{"formula": "NaRbS", "sg": "P4/nmm", "case": "F dopant on a S site (FS), at the defect's most favorable μ limit", "xc": "r2SCAN+rVV10 with HSE06 band edges", "formation energy at the VBM for charge state +1 [eV]": -1.61, "formation energy at the VBM for charge state 0 [eV]": 1.11, "formation energy at the VBM for charge state -1 [eV]": 4.77}
{"formula": "amorphous Ge68Ti32 oxide", "xc": "r2SCAN with HSE06's shift", "remark": "a learned potential made the glass", "calculated E_Tauc [eV]": 4.705, "refractive index at a wavelength of 633 nm": 1.830}
{"formula": "YPtAl", "sg": "Pnma", "xc": "r²SCAN", "volume-normalized absorption cross section of a small nanosphere in water (400–700 nm) [μm²/μm³]": 20, "volume-normalized absorption cross section of a small nanosphere in water (700–1350 nm) [μm²/μm³]": 5.5}
{"formula": "La[B(OH)4](SO4)·H2O", "sg": "P-1", "xc": "r2SCAN+rVV10", "abs(C_Q) for B [MHz]": 0.241, "position of the highest-frequency peak in the boron NQR spectrum [MHz]": 0.121, "principal EFG component V_zz at the S site [×10²¹ V/m²]": -1.61, "EFG asymmetry (S)": 0.85, "abs(C_Q) for S [MHz]": 2.70, "position of the highest-frequency peak in the sulfur NQR spectrum [MHz]": 1.50}
{"formula": "CsAg2Br2Cl", "sg": "Cmcm", "xc": "r2SCAN+rVV10", "cesium 5p occupation number per atom": 6.0, "barycentre of the filled part of the Cs 5p band referenced to the valence band edge E_v [eV]": -7.07, "silver 4d occupation number per atom": 9.9, "barycentre of the filled part of the Ag 4d band referenced to the valence band edge E_v [eV]": -2.17, "bromine 4p occupation number per atom": 5.6, "barycentre of the filled part of the Br 4p band referenced to the valence band edge E_v [eV]": -1.69}
{"formula": "TeO3", "sg": "Pnna", "xc": "r²SCAN", "Fröhlich polaron constant α of conduction electrons": 1.39, "stabilisation energy of the electron polaron [meV]": 102, "conduction-band polaron mass [mₑ]": 0.57, "α_h": 3.76, "E_bind of the hole polaron [meV]": 284, "m* (hole polaron) [mₑ]": 8.4}
{"formula": "GaAl3Se6", "sg": "Cm", "xc": "HSE", "calculated min. direct gap [eV]": 3.001, "orientationally averaged effective hole mass (harmonic average) [mₑ]": 0.550}
{"formula": "PtMnTi2C", "sg": "P4/mmm", "xc": "r²SCAN", "net spin moment [Bohr magnetons per atom]": 0.00}